We ran PET-MAD-S 1.6 (machine-learned potential) on BeSiN2 in Pca2_1 and found that its conventional cell volume (16 atoms) is 136.4 Å³.
When CaBa2NSb in P4/mmm is calculated with DFT-PBE, the conventional cell volume (5 atoms) is 152.4 Å³.
We ran r2SCAN+rVV10 on Sn2CdBeAs4 in I-42m and found that its conventional cell volume (16 atoms) is 395.2 Å³.
When ZnPt3 in I4/mmm is calculated with DFT-r2SCAN, the conventional cell volume is 236.6 Å³ and the number of formula units Z is 4.
We ran DFT-PBE on CoPd2Au2Cu in Pm and found that its conventional cell volume is 91.04 Å³, its number of atoms in the cell is 6 and its volume per atom is 15.17 Å³.
When InV2C in P6_3/mmc is calculated with optB88-vdW, the conventional cell volume (Z = 2) is 107.2 Å³.
We ran PBE0 on NaCl-type LaN and found that its conventional cell volume is 148.1 Å³ and its number of atoms in the cell is 8.
When AuAgBa2Te2F2 in P-4m2 is calculated with SevenNet-l3i5 (machine-learned potential), the conventional cell volume (8 atoms) is 205.3 Å³ and the volume per atom is 25.66 Å³.
When Nb2TaC3 in I4/mmm is calculated with PET-OMat-S (machine-learned potential), the conventional cell volume (12 atoms) is 136.4 Å³.
We ran DFT-PBEsol on ordered Cd0.2Hg0.8Se0.8Te0.2 in I-4m2 and found that its conventional cell volume (20 atoms) is 598.2 Å³.
When BeSn2Pb3Te6 in C2/m is calculated with MACE-MPA-0 (machine-learned potential), the conventional cell volume (24 atoms) is 774.6 Å³ and the volume per atom is 32.28 Å³.
We ran PET-OMat-S (machine-learned potential) on AlPt2MgCa in I-4m2 and found that its conventional cell volume is 198.9 Å³ and its number of formula units Z is 2.
When Fe6Co5Ni in Cmmm is calculated with DFT-PBEsol, the conventional cell volume (24 atoms) is 263.7 Å³.
When VHfF6 in Fm-3m is calculated with DFT-r2SCAN, the conventional cell volume is 535.4 Å³ and the number of atoms in the cell is 32.
We ran DFT-r2SCAN on K3Rb3OSe2 in Fmm2 and found that its conventional cell volume is 1127 Å³ and its number of formula units Z is 4.
We ran PET-MAD-S 1.6 (machine-learned potential) on Ba2OI2 in Ibam and found that its conventional cell volume is 726.6 Å³ and its number of atoms in the cell is 20.
We ran DFT-r2SCAN on Zr2Co6B in Fm-3m and found that its conventional cell volume (36 atoms) is 425.5 Å³.
We ran DFT-PBEsol on LiYO2 in P6_3/mmc and found that its conventional cell volume (8 atoms) is 118.4 Å³.
We ran DFT-r2SCAN on Al4Cu2Ir in Cmmm and found that its conventional cell volume (14 atoms) is 200.5 Å³.
We ran AM05 on beta-RuP4 in P-1 and found that its conventional cell volume (Z = 3) is 228.6 Å³.
When chalcopyrite TlAgSe2 is calculated with AM05, the conventional cell volume is 460.2 Å³ and the number of atoms in the cell is 16.
We ran r2SCAN+SOC on HgAg2GeTe4 in I-42m and found that its conventional cell volume is 515.9 Å³, its number of atoms in the cell is 16 and its volume per atom is 32.24 Å³.
We ran DFT-PBEsol on ZrNbC in R3m and found that its conventional cell volume (hexagonal axes, Z = 3) is 136.7 Å³.
We ran r2SCAN+rVV10 on Mo3WTe4Se4 in P3m1 and found that its conventional cell volume is 276.5 Å³ and its number of formula units Z is 1.